First-principles data

- Al1 Cu2 Sc2 [#127]: PET-MAD-S 1.6 (machine-learned potential) lowest optical-branch frequency at the BZ center (negative for an imaginary mode) 67.88 cm-1
- NiSi2P3 [Imm2], +2% uniaxial strain along [100]: r²SCAN lowest optical-branch frequency at the BZ center (negative for an imaginary mode) 141.3 cm-1
- Ag2 Mg1 Si2 Sr1 [#164]: PET-OMAD-S (machine-learned potential) lowest optical-branch frequency at the BZ center (negative for an imaginary mode) 72.97 cm-1
- Ga2 In5 N7 [#160]: r²SCAN lowest optical-branch frequency at the BZ center (negative for an imaginary mode) 41.79 cm-1, average lattice thermal conductivity at 300 K 46.71 W/(m·K), phonon thermal conductivity κ_ph in the plane normal to c at 300 K 52.87 W/(m·K), κ_L along the c axis at 300 K 34.40 W/(m·K), isotopically pure lattice thermal conductivity κ_pure at 300 K, averaged over x, y and z 47.66 W/(m·K)
- N1 Ni3 [#182], +2.4% biaxial strain parallel to (101̄0): HSE06 lowest optical-branch frequency at the BZ center (negative for an imaginary mode) 131.3 cm-1
- As2 Bi1 Y3 [#164], -0.8% biaxial strain parallel to (0001): PBEsol lowest optical-branch frequency at the BZ center (negative for an imaginary mode) 83.61 cm-1
- Ag1 Au1 Ba2 O4 [#12], under +3.38% shear between [100] and [001]: PET-OMAD-S (machine-learned potential) lowest optical-branch frequency at the BZ center (negative for an imaginary mode) 29.39 cm-1
- Ba3 O4 Sn1 [#139]: PET-MAD-S 1.6 (machine-learned potential) lowest optical-branch frequency at the BZ center (negative for an imaginary mode) -364.7 cm-1
- Ag1 Ga1 Y2 [#38]: HSE03 lowest optical-branch frequency at the BZ center (negative for an imaginary mode) 96.62 cm-1
- Ga2 Ge1 Se2 Sn1 [#160]: rVV10 lowest optical-branch frequency at the BZ center (negative for an imaginary mode) 40.07 cm-1
- Co2 Hf1 Si2 [#139]: MACE-MPA-0 (machine-learned potential) lowest optical-branch frequency at the BZ center (negative for an imaginary mode) 102.7 cm-1
- MgCd5S2Te4 [P3m1]: r²SCAN lowest optical-branch frequency at the BZ center (negative for an imaginary mode) 19.86 cm-1